Formula & Symmetry & Theory & Result \\
\hline
MnZnPr2O6 & C2/m, #12 & r2SCAN+U & zz component of the Zn electric-field-gradient tensor in its principal axis system -0.98 ×10²¹ V/m²; EFG asymmetry parameter η at the Zn site 0.25; absolute value of the nuclear quadrupole coupling constant of zinc 2.88 MHz; highest Zn NQR frequency 0.853 MHz; zz component of the Mn electric-field-gradient tensor in its principal axis system -0.57 ×10²¹ V/m²; EFG asymmetry parameter η at the Mn site 0.66 \\
C12H16N6NiO2S2 & P-1 & r2SCAN+rVV10 & zz component of the Ni electric-field-gradient tensor in its principal axis system 4.28 ×10²¹ V/m²; EFG asymmetry parameter η at the Ni site 0.46; absolute value of the nuclear quadrupole coupling constant of nickel 16.8 MHz; highest Ni NQR frequency 8.69 MHz; zz component of the O electric-field-gradient tensor in its principal axis system -14.0 ×10²¹ V/m²; EFG asymmetry parameter η at the O site 0.64 \\
InIr2RhMg2Y3 & Amm2, #38 & r²SCAN & zz component of the Mg electric-field-gradient tensor in its principal axis system -0.74 ×10²¹ V/m²; EFG asymmetry parameter η at the Mg site 0.02; absolute value of the nuclear quadrupole coupling constant of magnesium 3.55 MHz; highest Mg NQR frequency 1.06 MHz; zz component of the Rh electric-field-gradient tensor in its principal axis system -3.77 ×10²¹ V/m² \\
TiPdAl5 & P4/mmm & r²SCAN & zz component of the Ti electric-field-gradient tensor in its principal axis system -1.24 ×10²¹ V/m²; EFG asymmetry parameter η at the Ti site 0.00; absolute value of the nuclear quadrupole coupling constant of titanium 7.39 MHz; highest Ti NQR frequency 1.58 MHz; zz component of the Pd electric-field-gradient tensor in its principal axis system 2.36 ×10²¹ V/m²; EFG asymmetry parameter η at the Pd site 0.00 \\
VSb3P6O24 & P1, #1 & r2SCAN+U & zz component of the V electric-field-gradient tensor in its principal axis system 7.94 ×10²¹ V/m²; EFG asymmetry parameter η at the V site 0.48; absolute value of the nuclear quadrupole coupling constant of vanadium 9.98 MHz; highest V NQR frequency 2.09 MHz \\
PdPtZn6 & P4/mmm & r²SCAN & zz component of the Pd electric-field-gradient tensor in its principal axis system 0.75 ×10²¹ V/m²; EFG asymmetry parameter η at the Pd site 0.00; absolute value of the nuclear quadrupole coupling constant of palladium 12.0 MHz; highest Pd NQR frequency 3.61 MHz \\
CrFeCuS4 & P4122, #91 & r²SCAN & zz component of the Cu electric-field-gradient tensor in its principal axis system -0.59 ×10²¹ V/m²; EFG asymmetry parameter η at the Cu site 0.99; absolute value of the nuclear quadrupole coupling constant of copper 3.13 MHz; highest Cu NQR frequency 1.81 MHz; zz component of the Fe electric-field-gradient tensor in its principal axis system -11.7 ×10²¹ V/m²; EFG asymmetry parameter η at the Fe site 0.49 \\
CdKAsCl6 & P312, #149 & r2SCAN+rVV10 & zz component of the As electric-field-gradient tensor in its principal axis system 0.123 ×10²¹ V/m²; EFG asymmetry parameter η at the As site 0.00; absolute value of the nuclear quadrupole coupling constant of arsenic 0.926 MHz; highest As NQR frequency 0.463 MHz; zz component of the Cl electric-field-gradient tensor in its principal axis system 11.1 ×10²¹ V/m²; EFG asymmetry parameter η at the Cl site 0.90 \\
BaSn2O3 & Pca21 & r2SCAN+rVV10 & zz component of the Ba electric-field-gradient tensor in its principal axis system -12.7 ×10²¹ V/m²; EFG asymmetry parameter η at the Ba site 0.76; absolute value of the nuclear quadrupole coupling constant of barium 72.5 MHz; highest Ba NQR frequency 39.6 MHz \\
BiAg2Cl5 & C2/c, #15 & r2SCAN+rVV10 & zz component of the Ag electric-field-gradient tensor in its principal axis system 3.34 ×10²¹ V/m²; EFG asymmetry parameter η at the Ag site 0.55; zz component of the Bi electric-field-gradient tensor in its principal axis system 20.0 ×10²¹ V/m²; EFG asymmetry parameter η at the Bi site 0.56; absolute value of the nuclear quadrupole coupling constant of bismuth 204 MHz; highest Bi NQR frequency 33.1 MHz \\
GaAuPd2Sc4 & R-3m, #166 & r²SCAN & zz component of the Pd electric-field-gradient tensor in its principal axis system 0.40 ×10²¹ V/m²; EFG asymmetry parameter η at the Pd site 0.00; absolute value of the nuclear quadrupole coupling constant of palladium 6.35 MHz; highest Pd NQR frequency 1.91 MHz; zz component of the Ga electric-field-gradient tensor in its principal axis system -1.51 ×10²¹ V/m²; EFG asymmetry parameter η at the Ga site 0.00 \\
Cs2ThP2O8 & I41/amd, #141 & r²SCAN & zz component of the Cs electric-field-gradient tensor in its principal axis system 18.5 ×10²¹ V/m²; EFG asymmetry parameter η at the Cs site 0.85; absolute value of the nuclear quadrupole coupling constant of cesium 1.53 MHz; highest Cs NQR frequency 0.303 MHz; zz component of the Th electric-field-gradient tensor in its principal axis system -3.48 ×10²¹ V/m²; EFG asymmetry parameter η at the Th site 0.00 \\
GaMnCoSe4 & P4122, #91 & r²SCAN & zz component of the Co electric-field-gradient tensor in its principal axis system -1.54 ×10²¹ V/m²; EFG asymmetry parameter η at the Co site 0.13; absolute value of the nuclear quadrupole coupling constant of cobalt 15.6 MHz; highest Co NQR frequency 3.35 MHz; zz component of the Mn electric-field-gradient tensor in its principal axis system -0.70 ×10²¹ V/m²; EFG asymmetry parameter η at the Mn site 0.54 \\
Tl2CsPBr6 & R3m, #160 & r2SCAN+rVV10 & zz component of the Cs electric-field-gradient tensor in its principal axis system 6.46 ×10²¹ V/m²; EFG asymmetry parameter η at the Cs site 0.00; absolute value of the nuclear quadrupole coupling constant of cesium 0.535 MHz; highest Cs NQR frequency 0.115 MHz; zz component of the P electric-field-gradient tensor in its principal axis system -1.51 ×10²¹ V/m²; EFG asymmetry parameter η at the P site 0.00 \\
Co5WSc2B2 & P4/mbm, #127 & r²SCAN & zz component of the B electric-field-gradient tensor in its principal axis system -0.15 ×10²¹ V/m²; EFG asymmetry parameter η at the B site 0.55; absolute value of the nuclear quadrupole coupling constant of boron 0.144 MHz; highest B NQR frequency 0.075 MHz \\
alpha-CuNa2P2O7 & - & r2SCAN+U & zz component of the Cu electric-field-gradient tensor in its principal axis system -16.0 ×10²¹ V/m²; EFG asymmetry parameter η at the Cu site 0.45; absolute value of the nuclear quadrupole coupling constant of copper 85.3 MHz; highest Cu NQR frequency 44.1 MHz \\
Y8SbAs3Te4 & R-3m, #166 & r2SCAN+rVV10 & zz component of the Sb electric-field-gradient tensor in its principal axis system 1.11 ×10²¹ V/m²; EFG asymmetry parameter η at the Sb site 0.00; absolute value of the nuclear quadrupole coupling constant of antimony 14.6 MHz; highest Sb NQR frequency 4.38 MHz; zz component of the As electric-field-gradient tensor in its principal axis system 0.82 ×10²¹ V/m²; EFG asymmetry parameter η at the As site 0.92 \\
C16H11OCl & P1, #1 & r2SCAN+rVV10 & zz component of the O electric-field-gradient tensor in its principal axis system -15.8 ×10²¹ V/m²; EFG asymmetry parameter η at the O site 0.09; absolute value of the nuclear quadrupole coupling constant of oxygen 9.79 MHz; highest O NQR frequency 2.93 MHz; zz component of the Cl electric-field-gradient tensor in its principal axis system 34.4 ×10²¹ V/m²; EFG asymmetry parameter η at the Cl site 0.12 \\
Sn2PbGeBr8 & P2/m, #10 & r2SCAN+rVV10 & zz component of the Pb electric-field-gradient tensor in its principal axis system -6.50 ×10²¹ V/m²; EFG asymmetry parameter η at the Pb site 0.50; zz component of the Sn electric-field-gradient tensor in its principal axis system -1.45 ×10²¹ V/m²; EFG asymmetry parameter η at the Sn site 0.34; zz component of the Ge electric-field-gradient tensor in its principal axis system -0.75 ×10²¹ V/m²; EFG asymmetry parameter η at the Ge site 0.68 \\
Fe3MnO5 & Cmcm, #63 & r2SCAN+U & zz component of the Mn electric-field-gradient tensor in its principal axis system 5.35 ×10²¹ V/m²; EFG asymmetry parameter η at the Mn site 0.39; absolute value of the nuclear quadrupole coupling constant of manganese 42.7 MHz; highest Mn NQR frequency 12.4 MHz \\
NaCuSO4F & C2/c, #15 & r2SCAN+U & zz component of the Na electric-field-gradient tensor in its principal axis system 1.32 ×10²¹ V/m²; EFG asymmetry parameter η at the Na site 0.97; absolute value of the nuclear quadrupole coupling constant of sodium 3.33 MHz; highest Na NQR frequency 1.91 MHz; zz component of the Cu electric-field-gradient tensor in its principal axis system -21.1 ×10²¹ V/m²; EFG asymmetry parameter η at the Cu site 0.29 \\
YbPdC2O6 & P-1, #2 & r²SCAN & zz component of the C electric-field-gradient tensor in its principal axis system 2.76 ×10²¹ V/m²; EFG asymmetry parameter η at the C site 0.28 \\
CaBi3 & P-1 & r2SCAN+rVV10 & zz component of the Ca electric-field-gradient tensor in its principal axis system 0.90 ×10²¹ V/m²; EFG asymmetry parameter η at the Ca site 0.84; absolute value of the nuclear quadrupole coupling constant of calcium 0.890 MHz; highest Ca NQR frequency 0.176 MHz \\
CuCm2(SO4)2(TeO3)2 & P-1, #2 & r2SCAN+U & zz component of the S electric-field-gradient tensor in its principal axis system 1.95 ×10²¹ V/m²; EFG asymmetry parameter η at the S site 0.96; absolute value of the nuclear quadrupole coupling constant of sulfur 3.28 MHz; highest S NQR frequency 1.88 MHz \\